With MACE-MPA-0 (machine-learned potential), we obtain for InNbC₂ (indium niobium carbide) (P6₃mc) a unit cell volume (Z = 2) of 126.6 Å³.
With N12, we obtain for YNb2Ni2 (I4/mmm) a cell volume of 174.2 Å³ and a number of atoms in the cell of 10.